Computed values

[G0W0@r²SCAN (with r²SCAN's spin-orbit coupling added)] orthorhombic As3GaGeZn (space group C222_1): computed least direct gap by G0W0 with spin-orbit coupling = 1.06 eV, computed excess of the least direct gap over the band gap by G0W0 with spin-orbit coupling = 0.00 eV
[r²SCAN with HSE06 band edges] Mg4TiN4 (space group P-1), Ti vacancy, in the growth that favours it most: formation energy with Fermi level in mid gap = 5.50 eV
[r2SCAN] orthorhombic CaNi5Si2 (space group Immm): width of hyperbolic range = 0.00 eV, mean interband ε2 from 800 to 2500 nm = 44
[r2SCAN] tetragonal AuCa2MgN (space group P4/mmm): colour CIELAB (L*) = 53, colour CIELAB (a*) = 0.00, colour CIELAB (b*) = -10, colour CIELAB (C*) = 10
[r²SCAN+rVV10] orthorhombic AgBaLaSSe2 (space group Cmcm): field gradient Vzz (La) = 3.26 ×10²¹ V/m², field gradient's asymmetry (La) = 0.43, quadrupole coupling size (La) = 16.2 MHz, highest NQR line (La) = 3.41 MHz, field gradient Vzz (Se) = 12.2 ×10²¹ V/m², field gradient's asymmetry (Se) = 0.09
[PET-OMAD-S (machine-learned potential)] tetragonal Ge2NbV2Zr (space group P4mm): elastic constant C11 = 183.9 GPa, elastic constant C12 = 190.7 GPa, elastic constant C13 = 93.28 GPa, elastic constant C33 = 310.3 GPa, elastic constant C44 = 78.14 GPa
[SCAN+rVV10] MgZn4Se5 (space group R3m): hole mass (harmonic mean over directions) = 0.333 m_e
[DD-PBE0] Al2PAs (space group P3m1), at 0.5 GPa: computed band gap = 2.32 eV